Compound	Symmetry	System	Theory	Remark	Result	lab value
TaIr2Ni	P4/mmm	-	LDA	-	lowest optical phonon at the zone centre (negative if imaginary) 117.8 cm⁻¹	-
tetragonal rutile SnO2	-	-3% uniaxial strain along [001]	LDA	-	calculated smallest direct gap 1.127 eV	unstrained SnO2 (P42/mnm): band gap 3.5 eV (approximate)
Li2CaSiS4	I-42m	-	r2SCAN	-	gap slope with pressure -11.4 meV/GPa; calculated gap slope with log volume 0.54 eV; calculated least direct gap slope with log volume 0.54 eV; hydrostatic bulk modulus 47.7 GPa	-
Lu6RhBi2	P-62m	(21-30)-oriented surface	r2SCAN	-	surface energy 0.98 J/m2	-
CdZn4SeTe4	Imm2	-	PBEsol	doubtful	mean electronic relative permittivity 8.853; long-wavelength refractive index (mean over directions) 2.975	-
FeCo5Ga4	P4/mmm	-	r2SCAN	-	bulk modulus 186 GPa	-
WNiPt	Imm2	-	r2SCAN	-	field gradient Vzz (Ni) -2.90 ×10²¹ V/m²; field gradient's asymmetry (Ni) 0.65; quadrupole coupling size (Ni) 11.3 MHz; highest NQR line (Ni) 6.06 MHz	-
SrAgIn6	P4/mmm	-	r2SCAN	-	states at the Fermi level 0.26 per eV per atom	-
cubic GaSb	-	-	r2SCAN+rVV10	-	volume 28.4 Å³/atom	-
ZnGeP2	P-4m2	-	r2SCAN	-	lattice constant a 3.805 Å; lattice constant c 5.480 Å; density 4.185 g/cm³; mean distance to the nearest neighbour 2.340 Å	ZnGeP2 (chalcopyrite, I-42d): density 4.17 g/cm³
cation-ordered rocksalt Li3NbO4	-	point defect Li_i	r2SCAN with HSE06 band edges	further charges may be stable	unpaired electrons (charge +1) 0.00; unpaired electrons (charge 0) 1	-
SrCaZnSbAs	Cmc21	-	r2SCAN+rVV10	-	electron mass (along c) 0.44 m_e; electron mass (along a) 0.50 m_e; electron mass (along b) 1.8 m_e	-
2H-MoS2	-	-	r2SCAN+rVV10	-	highest phonon frequency 475 cm-1; mean phonon frequency 296 cm-1; Debye temperature of the mean phonon frequency 567 K; widest phonon gap 44 cm-1; zero point energy 55.0 meV/atom; isochoric specific heat at 298 K 0.390 J/(g K)	Debye temperature 290 K
Mg7Ga4	P-6m2	-	r2SCAN	-	unscreened plasma energy of free electrons 5.41 eV; least unscreened plasma energy over polarisations 3.95 eV; lowest plasmon 12.96 eV; plasmonic quality −ε1/ε2 at 633 nm 0.25; sunlight absorbed by an opaque piece 29 %; daylight through a 10 nm film 9 %	-
Ca8LaPd6	R-3	-	r2SCAN	-	volume 26.4 Å³/atom	-
K2BaCdP2	Pmc21	-	r2SCAN+rVV10	-	mean electron effective mass 0.20 m_e	-
orthorhombic Ni3B (011)/rhombohedral GeTe (11-20) interface	-	-	r2SCAN+rVV10	this method failed a lab check: work of separation	work of separation 2.44 J/m²	-
C6H8K2O8	P21/c	-	r2SCAN+rVV10	-	electrons per atom (filled shells, K 3p) 6.0; band centre from the valence band top (filled shells, K 3p) -11.50 eV; electrons per atom (filled shells, H 1s) 0.5; band centre from the valence band top (filled shells, H 1s) -5.70 eV; electrons per atom (filled shells, C 2p) 2.3; band centre from the valence band top (filled shells, C 2p) -5.54 eV	-
Pd2SbO6	P42/mnm	-	r2SCAN	-	mean Bader basin volume (Pd) 11.3 Å³; mean Bader basin volume (Sb) 9.5 Å³; mean Bader basin volume (O) 11.5 Å³	-
Y2Ni4IrGa3	P-4m2	-	r2SCAN	-	mean Bader basin volume (Y) 14.9 Å³; mean Bader basin volume (Ni) 15.2 Å³; mean Bader basin volume (Ir) 21.4 Å³; mean Bader basin volume (Ga) 15.5 Å³	-
Ru2Al3	I4/mmm	at 300 K	r2SCAN	-	median free path (heat carriers) 51 nm; median speed (heat carriers) 3.8 km/s; median lifetime (heat carriers) 11 ps	-
Sn2Si7C	R3m	-1.5% biaxial strain in the (0001) plane	HSE06	-	density of states within about 0.2 eV of the Fermi level 0.080 states/eV per atom; energy relative to the unstrained cell 6.085 meV/atom; mean in-plane stress, positive in tension -3.183 GPa	-
NaUI6	C2	-	r2SCAN+U shifted to the HSE06 gap	-	calculated onset above band gap 0.10 eV; onset of direct absorption at 10 per μm 1.98 eV; direct absorption at 589 nm 13 per μm; efficiency of an ideal solar cell 0.5 μm thick by direct absorption 24.6 %	-
alpha-NiS	P63/mmc	-	BEEF-vdW	-	spin moment of Ni 0.80 μB	ordered moment 1.66 μB (NiAs type, for Ni, 4.2 K, neutron diffraction)
Ca2NiPd	Immm	-	r2SCAN-L	-	volume 20.9 Å³/atom	-
RuIr3O8	Immm	-	r2SCAN	-	width of hyperbolic range 0.00 eV; mean interband ε2 from 800 to 2500 nm 16	-
Li3Gd(BO3)2	P21/c	-	r2SCAN	-	Curie Weiss temperature -1.1 K	-
elpasolite Cs2NaBiCl6	-	neutral point defect V_Cl, 30-atom cell	r2SCAN	-	net spin moment of the cell 1 μB; largest spin moment on one atom 0.351 μB	-
In2V2O7	Cm	-	r2SCAN+U	-	other spins edge below the valence band top 2.43 eV; other spins edge above the conduction band bottom 0.90 eV	-
Pb3SSe2	P-3m1	-	PET-MAD-S 1.6 (machine-learned potential)	-	lowest optical phonon at the zone centre (negative if imaginary) 39.78 cm⁻¹	-
SrMgSn	Pnma	-	r2SCAN	-	states at the Fermi level 0.018 per eV per atom	-
Rb2WF6	P-3m1	-	r2SCAN+U	-	effective density of valence states at 300 K 1.1e+21 per cm³; distance to the next valence band of its spin 0.00 eV	-